DFT results

According to DFT (r2SCAN), Ni8RuPt2 (P-1) has a plasma frequency ωp of 4.35 eV, a r.m.s. Fermi speed of 2.98 ×10⁵ m/s, a λ × ρ0 of 10.1 ×10⁻¹⁶ Ω m², a smallest principal plasma frequency of 4.20 eV, a ħω_p (max) of 4.52 eV and a product of resistivity and electron mean free path along the most favourable axis of 9.42 ×10⁻¹⁶ Ω m².

At the DFT (r2SCAN) level, Y3Cu2Sn4 (C2/m) shows an unscreened Drude ħω_p of 3.09 eV, a smallest principal value of unscreened ħω_p of 2.52 eV, an energy of the lowest-lying plasmon of 13.78 eV, a percentage of solar radiation absorbed by an opaque slab of 48 %, a luminous transmittance T_lum for a 10 nm thin film of 23 % and an energy width ΔE of the hyperbolic window of 0.00 eV.